First-principles data

Crystal & Space group & Theory & Result \\
\hline
AcCeCs$_{2}$S$_{4}$ & P2/m, No. 10 & r2SCAN+rVV10 & valence-band separation E$_{v1}$ − E$_{v2}$ within the VBM spin channel 1.89 eV; depth of the opposite-spin valence-band top below the VBM 1.96 eV \\
Co$_{4}$RhNb & F-43m, No. 216 & PBEsol & min. optical phonon freq. at Γ (imag. as negative) 102.0 1/cm \\